DFT results

* wurtzite aluminum phosphide: GFN1-xTB (tight binding) unit cell volume (Z = 2) 86.01 Å³, volume per atom 21.50 Å³
* NaScSe2 (R3m): PET-OMAD-S (machine-learned potential) unit cell volume (hexagonal axes, 12 atoms) 299.7 Å³, volume per atom 24.98 Å³